Simulation summary

crystal  space group  system  functional  result  experiment
MgTeO4  P21/c  -  r2SCAN  elastic constant (C44) 147 GPa; elastic constant (C55) 99.9 GPa; elastic constant (C66) 126 GPa; elastic constant (C15) 30.0 GPa; elastic constant (C25) -28.3 GPa; elastic constant (C35) 5.9 GPa  -
Ta3W  Cm  -  r2SCAN  bulk modulus 226 GPa  -
YbFeF6  R-3  -  r2SCAN+U  distance to the next valence band of its spin 0.00 eV; distance to the valence top of the other spin 1.03 eV  -
SiO2  P6322  +2.4% uniaxial strain along [0001]  HSE06+BSE  binding energy of the lowest direct exciton 1.341 eV; refractive index at 589 nm with excitons 1.509  unstrained SiO2 (amorphous): refractive index = 1.458 (fibre core); unstrained SiO2 (α-quartz, P3121): exciton binding energy = 0.6 eV (single crystal, approximate, absorption edge minus first exciton peak)
ZrCaF6  C2/m, No. 12  with the lattice vectors of CaTiF6  PBEsol  lowest optical phonon at the zone centre (negative if imaginary) -49.74 cm⁻¹; mean electronic relative permittivity 2.084; long-wavelength refractive index (mean over directions) 1.444  -
Sn2Sr2AsP  P4mm, No. 99  -  r2SCAN+rVV10  bulk modulus 45 GPa  -
CsGaGeO4  P63  -  r2SCAN  volume 17 Å³/atom  -
Zr4ON3F5  P2_1/c, No. 14  -  r2SCAN  hole mass (along b) 0.51 m_e; hole mass (along a) 4.9 m_e; hole mass (along c) 31 m_e  -
VTi2O6  Pnnm, No. 58  -  r2SCAN+U  quadrupole coupling size (V) 2.02 MHz; highest NQR line (V) 0.430 MHz  -
Sr2SiSe2S2  P2_1/m, No. 11  electrons in the conduction band  r2SCAN with spin–orbit coupling  Seebeck coefficient at 900 K (doping 1e+18 per cm³) -662 μV/K; Seebeck coefficient at 900 K (doping 1e+19 per cm³) -465 μV/K; Seebeck coefficient at 900 K (doping 1e+20 per cm³) -272 μV/K; Seebeck coefficient at 900 K (doping 1e+21 per cm³) -120 μV/K  -
Zn3V4P6O24  P-1, No. 2  -  r2SCAN+U and HSE06  static permittivity 9  -
HoCaKBr6  P-31c, No. 163  -  r2SCAN+rVV10  electron density of states mass 6.3 m_e; effective density of conduction states at 300 K 3.9e+20 per cm³; distance to the next conduction band 0.00 eV; hole mass 3.4 m_e; hole density of states mass 8.5 m_e; effective density of valence states at 300 K 6.2e+20 per cm³  -